Simulation summary

With PBEsol+DMFT, we obtain for tetragonal Sc3MnIn2 [P4/mmm] a coefficient of the T-linear term in the electronic heat capacity of 24.114 mJ/(mol K²).